* InSn4S5 (I4/m): r²SCAN average Bader volume of In 20.1 Å3, average Bader volume of Sn 22.3 Å3, average Bader volume of S 26.5 Å3
* LiSnF3 (R3m): r²SCAN average Bader volume of Li 3.0 Å3, average Bader volume of Sn 21.4 Å3, average Bader volume of F 14.2 Å3
* LiMgGa4 (P-6m2): r²SCAN average Bader volume of Li 3.8 Å3, average Bader volume of Mg 6.7 Å3, average Bader volume of Ga 24.0 Å3
* MnAg2Au (I4/mmm): r²SCAN average Bader volume of Mn 12.2 Å3, average Bader volume of Ag 17.1 Å3, average Bader volume of Au 21.2 Å3
* MgMn6Ge6 (Immm): r²SCAN average Bader volume of Mg 6.2 Å3, average Bader volume of Mn 12.1 Å3, average Bader volume of Ge 19.3 Å3
* CsMnPO3F3 (P21): r2SCAN+U average Bader volume of Cs 36.3 Å3, average Bader volume of Mn 7.9 Å3, average Bader volume of P 2.8 Å3, average Bader volume of O 15.5 Å3, average Bader volume of F 15.8 Å3
* Ti2Ir3Sn2 (R3m): r²SCAN average Bader volume of Ti 10.1 Å3, average Bader volume of Ir 22.0 Å3, average Bader volume of Sn 17.7 Å3
* RaGa2Te4 (I422): r2SCAN+rVV10 average Bader volume of Ra 33.3 Å3, average Bader volume of Ga 17.1 Å3, average Bader volume of Te 45.3 Å3
* KMgInBr6 (P-31c): r2SCAN+rVV10 average Bader volume of K 22.0 Å3, average Bader volume of Mg 5.9 Å3, average Bader volume of In 15.1 Å3, average Bader volume of Br 40.3 Å3
* C18H15N5O (P-1): r2SCAN+rVV10 average Bader volume of C 10.0 Å3, average Bader volume of H 5.4 Å3, average Bader volume of O 21.2 Å3, average Bader volume of N 15.6 Å3
* CaLa2Y3Te6 (C2/m): r2SCAN+rVV10 average Bader volume of Ca 14.7 Å3, average Bader volume of La 24.9 Å3, average Bader volume of Y 17.3 Å3, average Bader volume of Te 42.4 Å3
* C14H19N3O3 (P21): r2SCAN+rVV10 average Bader volume of C 9.1 Å3, average Bader volume of H 6.1 Å3, average Bader volume of O 18.0 Å3, average Bader volume of N 14.9 Å3
* NaSm3GeS7 (P63): r²SCAN average Bader volume of Na 7.5 Å3, average Bader volume of Sm 17.8 Å3, average Bader volume of Ge 11.8 Å3, average Bader volume of S 26.7 Å3
* Mn2NiIr9 (P4/mmm): r²SCAN average Bader volume of Mn 8.9 Å3, average Bader volume of Ni 9.5 Å3, average Bader volume of Ir 15.3 Å3
* Rb2LiVCl6 (C2/m): r2SCAN+U average Bader volume of Rb 27.9 Å3, average Bader volume of Li 3.6 Å3, average Bader volume of V 9.2 Å3, average Bader volume of Cl 30.5 Å3
* Rb3H2I3 (P-1): r2SCAN+rVV10 average Bader volume of Rb 30.6 Å3, average Bader volume of H 8.7 Å3, average Bader volume of I 58.7 Å3
* RbPBr3 (P-1): r2SCAN+rVV10 average Bader volume of Rb 28.2 Å3, average Bader volume of P 20.9 Å3, average Bader volume of Br 39.3 Å3
* LaInS2 (R3m): r2SCAN+rVV10 average Bader volume of La 21.1 Å3, average Bader volume of In 30.6 Å3, average Bader volume of S 31.5 Å3
* Ca4AuBi2 (R-3m): r2SCAN+rVV10 average Bader volume of Ca 16.1 Å3, average Bader volume of Au 35.8 Å3, average Bader volume of Bi 56.4 Å3
* Mg3Au2Bi (P4/mmm): r²SCAN average Bader volume of Mg 6.6 Å3, average Bader volume of Au 32.3 Å3, average Bader volume of Bi 39.2 Å3
* C14H17BrCl2N2S (P-1): r2SCAN+rVV10 average Bader volume of C 9.3 Å3, average Bader volume of H 6.0 Å3, average Bader volume of N 15.0 Å3, average Bader volume of S 24.7 Å3, average Bader volume of Br 44.5 Å3, average Bader volume of Cl 29.7 Å3
* CsIn2PuCl6 (C2): r2SCAN+U average Bader volume of Cs 39.9 Å3, average Bader volume of In 37.4 Å3, average Bader volume of Pu 20.7 Å3, average Bader volume of Cl 35.2 Å3
* YScTe2 (P-3m1): r2SCAN+rVV10 average Bader volume of Y 17.3 Å3, average Bader volume of Sc 12.7 Å3, average Bader volume of Te 39.6 Å3
* LaAu4Ga4 (P42/nmc): r²SCAN average Bader volume of La 23.7 Å3, average Bader volume of Au 23.5 Å3, average Bader volume of Ga 14.7 Å3